[r²SCAN] SrYAuSe2S (Cmcm): field gradient Vzz (Sr) = -1.50 ×10²¹ V/m², field gradient's asymmetry (Sr) = 0.68, quadrupole coupling size (Sr) = 11.1 MHz, highest NQR line (Sr) = 1.77 MHz, field gradient Vzz (Y) = 2.27 ×10²¹ V/m², field gradient's asymmetry (Y) = 0.47
[r²SCAN] Ca2ZnGa3 (Fmmm, #69): field gradient Vzz (Zn) = 9.08 ×10²¹ V/m², field gradient's asymmetry (Zn) = 0.04, quadrupole coupling size (Zn) = 26.8 MHz, highest NQR line (Zn) = 8.03 MHz